DFT results

* Os2HfSn [Fm-3m]: r2SCAN+rVV10 volume of the conventional unit cell (16 atoms) 265.0 Å³